DFT (r2SCAN) run on LaPt3Al2 in Cmcm finished: 5d-projected local density of states at the Fermi level per eV per lanthanum atom = 0.79, 4f-projected local density of states at the Fermi level per eV per lanthanum atom = 0.088, 5d-projected local density of states at the Fermi level per eV per platinum atom = 0.23, 3p-projected local density of states at the Fermi level per eV per aluminum atom = 0.43